crystal & symmetry & case & method & result & experimental value \\
\hline
alpha-GaN & - & -1.2% uniaxial deformation along [1-100] & HSE06 hybrid DFT & calculated band gap 3.17 eV & unstrained GaN (P63mc): band gap = 3.4 eV (bulk) \\
diamond cubic Si & Fd-3m, cubic & aluminum substitutional & r2SCAN, against HSE06's band edges & defect's deepest level, from the nearer band edge 0.14 eV; dopant acceptor level above the valence-band top 0.14 eV & - \\
La3NiPt & P21/m, monoclinic & - & r2SCAN meta-GGA & volume 27.1 Å³/atom & - \\
AlB2MnO8Pb2 & P21/c, monoclinic & - & r2SCAN+U & magnetisation 0.27 T & - \\